r2SCAN+rVV10 predicts that As2 Li1 Mg2 Na1 (P-4m2) has a magnetization M of 0.00 μ_B/atom.

DFT (r2SCAN) predicts that Ir2 O9 Rb2 Sr2 (P-3m1) has a magnetization M of 0.00 μ_B/atom.

DFT (r2SCAN) predicts that Al1 B2 Ti2 (P-6m2) has a magnetization M of 0.00 μ_B/atom.

DFT (r2SCAN) predicts that B2 Cd1 O4 (C2/c) has a magnetization M of 0.00 μ_B/atom.

r2SCAN+rVV10 predicts that I2 P1 Y2 (P-3m1) has a magnetization M of 0.00 μ_B/atom.

DFT (r2SCAN) predicts that Br6 Pb4 Se1 (Imm2) has a magnetization M of 0.00 μ_B/atom.

DFT (r2SCAN) gives Cu2MnSiTe4 (I-42m) a magnetization M of 0.00 μ_B/atom.

r2SCAN+U gives Cr1 Ga1 Mg1 O4 (P-4m2) a magnetization M of 0.00 μ_B/atom.

DFT-PBE gives Zr3Mo3As2P (P-62m) a magnetization M of 0.00 μ_B/atom.

DFT (r2SCAN) predicts that F6 In3 Na1 O2 (P-3m1) has a magnetization M of 0.00 μ_B/atom.

DFT (r2SCAN) predicts that La6 O12 Te1 (R-3) has a magnetization M of 0.00 μ_B/atom.

r2SCAN+rVV10 predicts that Au1 Bi1 Cs2 F6 (Fm-3m) has a magnetization M of 0.00 μ_B/atom.

DFT (r2SCAN) gives B1 F1 O3 Yb2 (Amm2) a magnetization M of 0.01 μ_B/atom.

r2SCAN+U gives Ca2 Cu1 Fe1 O6 (R-3) a magnetization M of 0.00 μ_B/atom.

r2SCAN+rVV10 gives K1 Na1 S4 Sb2 (C2) a magnetization M of 0.00 μ_B/atom.

DFT (r2SCAN) gives monoclinic As₂S₃ a magnetization M of 0.00 μ_B/atom.